Simulation summary

Calculations on a (010)-oriented W2IrGaY2O12 surface [Pc] (on: cation) with DFT (r2SCAN) (remark: with the H2O split) yield an adsorption energy of H2O on a metal or metalloid ion of -1.79 eV and an adsorption energy of H2O on a metal or metalloid ion less that of NH3 of 0.02 eV.